Calculations on manganese aluminum germanide in Pmmn (moments aligned ↑↑↓↓) with HSE (remark: doubtful: it includes the strain energy of another functional's geometry) yield an energy difference ΔE with respect to the FM-initialised solution of 9.553 meV per Mn atom.